Calculated properties

Crystal  Symmetry  System  Functional  PF(best axis)/PF(polycrystal) for electron doping
H2Mg3Sb2Sr  P-3m1  temperature: 600, doping: 20  DFT-r2SCAN  1.16